Q: What does DFT-r2SCAN give for orthorhombic perovskite samarium scandate?
A: The bulk modulus B is 177 GPa.

Q: What does DFT-r2SCAN give for rhombohedral YSc<sub>4</sub>Al<sub>2</sub> (space group R-3m)?
A: The bulk modulus B is 66 GPa.